[r2SCAN] Rb2LiGaF6 (rubidium lithium gallium fluoride) in P4/mmm, tetragonal: magnetization M = 0.00 Bohr magnetons per atom